DFT results

crystal & space group & theory & result \\
\hline
Li2AgBiS4 & I-42m & PBEsol+D3(BJ) & cell volume V (Z = 2) 344.4 Å³; volume per atom 21.52 Å³ \\
Hf2OsRhP2 & P21/m & r2SCAN meta-GGA & cell volume V 180.1 Å³; number of atoms in the cell 12 \\